DFT results

RuW$_{4}$ (I4/mmm, tetragonal) by r2SCAN+SOC => unit-cell volume (Z = 2) 155.6 Å³, volume per atom 15.56 Å³